First-principles data

Formula  Symmetry  System  Functional  Remark  Result
RaAl<sub>6</sub>Ge<sub>2</sub>  I4/mmm  -  r2SCAN  -  resistivity at 300 K 16.0 μΩ cm
GeSb<sub>2</sub>S<sub>4</sub>  R3m  neutral germanium-on-antimony antisite defect (site 2 of 2), 28 atoms/cell  SCAN  -  calculated widest gap near the Fermi level 0.384 eV; calculated gap between filled and empty levels 0.000 eV
PtPBr  P3m1  ultrathin sheet, 5 ML  PET-OMat-S (machine-learned potential)  doubtful: it includes the strain energy of another functional's geometry  cleavage energy -0.16 J/m²
ScBeC  P-6m2  -  PBEsol  -  density 3.67 g/cm³; states at Fermi level 0.37 per eV per atom